Crystal; Space group; Case; Method; Remark; Result; experimental value
KCuGaF6; P-421m; element: Cu; PBEsol+U+V (U and V by linear response); -; band gap calculated with PBEsol+U+V 4.50 eV; -
defect chalcopyrite HgGa2S4; -; -; HSE06@PBE; -; theoretical bandgap energy 2.69 eV; band gap = 2.84 eV (defect chalcopyrite, 298 K)
RbCu2Br3; Cmcm; -; HSE; -; theoretical smallest direct gap 3.41 eV; -
orthorhombic MoB; -; -; r²SCAN; -; lowest optical-branch frequency at the BZ center (negative for an imaginary mode) 203.1 cm^-1; -
Lu3RhO6; R-3; -; r²SCAN; -; theoretical smallest direct gap 2.28 eV; -
BiSbS2I2; P21/m; -; r2SCAN+rVV10; -; "minimum optical phonon frequency at q = 0 19 cm^-1; ω_max(Γ) with LO–TO splitting 326 cm^-1; average polar-mode frequency ⟨ω⟩ 22 cm^-1"; -
Sr(OH)2·H2O; Pc; -; r2SCAN+rVV10; -; "mass density 3.10 g cm⁻³; energy above the lowest-energy combination of other phases 29 meV per atom; cohesion energy 4.13 eV/atom"; -
Ge4TeS3; R3; -; HSE; -; theoretical bandgap energy 1.11 eV; -
double perovskite La2CoMnO6; P21/c; -; r2SCAN+U fit to orders; -; "spin-wave bandwidth (total-energy mapping method) 134 meV; Weiss constant from a fit to ordered spin states 358 K; spin stiffness D (fit to magnetic orderings) 122 meV Å²"; -
Cl|Si2Ge1Si1|NC at +1% strain with 24.5×10¹² holes per cm²; -; -; Quantum ESPRESSO (PBE, charged gate); -; electric-field-induced change in Eg -95 meV; -
CaCu2S2; P-3m1; -; HSE; -; volume per atom 17.5 Å³/atom; -
SrCO3; R3m; -; QSGW; -; theoretical bandgap energy 9.38 eV; -
LaCu2In; Fm-3m; spin-unpolarized; GGA-PBE; -; "mass density 7.69 g cm⁻³; cohesion energy 3.68 eV/atom; D(EF) 0.40 per eV per atom"; -
TlYSe2; R-3m; -; mBJ; -; theoretical difference between the lowest direct gap and the fundamental band gap in mBJ 0.73 eV; -
Hf2Ni3Be14; R-3m; -; r²SCAN; -; "mass density 5.91 g cm⁻³; energy above the lowest-energy combination of other phases 2 meV per atom; cohesion energy 4.53 eV/atom; D(EF) 0.34 per eV per atom"; -
Tl3Ac2Br15; R32; -; r2SCAN+rVV10; -; volume per atom 63.4 Å³/atom; -
ScZr; Pm-3m; -; r²SCAN; -; "mass density 4.78 g cm⁻³; cohesion energy 4.67 eV/atom; D(EF) 2.242 per eV per atom"; -
TaVC; P3m1; -; GGA-PBE; -; "electronic DOS in a window of about ±0.2 eV centered on the Fermi energy 0.374 states/eV per atom; average vF 2.585 10⁵ m/s"; -
Mn3Al; Pm-3m; -; r²SCAN; -; "maximum local moment m_max 3.51 μB; saturation magnetic polarisation Js 0.00 T; modulus of the electron spin polarization P(EF) 0.0 %; energy by which FM order is favored over the best competing order -69.1 meV per magnetic atom"; -
CdLiBi; P4/nmm; -; HSE; -; theoretical bandgap energy 0.00 eV; -
Ni4TiSnO8; F-43m; -; MACE-MPA-0 (machine-learned potential); not the ground state; lowest optical-branch frequency at the BZ center (negative for an imaginary mode) 121.0 cm^-1; -
HfSiSe; P4/nmm; -; GGA-PBEsol; -; "c44 99.09 GPa; VRH Poisson's ratio 0.222; polycrystalline longitudinal elastic wave velocity vl 5.179 km/s; isotropic aggregate VS 3.096 km/s; elastic-constant Debye temperature TD 392.3 K"; -
Ba3Mn2Ni4As6; Fmmm; -; r²SCAN; -; "mass density 6.37 g cm⁻³; energy above the lowest-energy combination of other phases 38 meV per atom; cohesion energy 4.02 eV/atom; D(EF) 0.45 per eV per atom"; -
w-AlN; -; -; GW (G0W0@PBE); -; theoretical bandgap energy 5.77 eV; band gap = 6.0 eV (hexagonal)
InSbTe3; P3m1; -; r2SCAN+rVV10; -; net magnetization 0.00 μB per atom; -
BiCrS3; Cmcm; -; GGA-PBE; -; formation energy per atom -0.51 eV/atom; -
Hf2Zr2B2Cl3; R3m; wavelength: 633, thickness: 10; r²SCAN; -; "minimum plasma energy over polarizations 0.29 eV; reflectance R at λ = 633 nm 42 %; LSPR quality factor −ε′/ε″ (λ = 633 nm) 0.00; lightness in CIE L*a*b* colour space 68; redness (a*) 3; CIE b* 11"; -
CdO; Fm-3m; -; HSE; -; net magnetization 0.00 μB per atom; -
hcp Ag; -; (0001) plane strained biaxially by +1%; EAM (force field); -; lowest optical-branch frequency at the BZ center (negative for an imaginary mode) 80.25 cm^-1; -
NbCoPt2; I4/mmm; -; r²SCAN; the magnetic order is undecided; "maximum local moment m_max 1.79 μB; saturation magnetic polarisation Js 0.00 T; modulus of the electron spin polarization P(EF) 0.0 %; energy by which FM order is favored over the best competing order 0.0 meV per magnetic atom"; -
NaRhO2; R-3m; -; GGA-PBEsol; -; lowest optical-branch frequency at the BZ center (negative for an imaginary mode) -118.5 cm^-1; -
Hg2SiO4; Fddd; -; HSE; -; "theoretical smallest direct gap 3.23 eV; mass density 7.76 g cm⁻³; energy above the lowest-energy combination of other phases 8 meV per atom"; -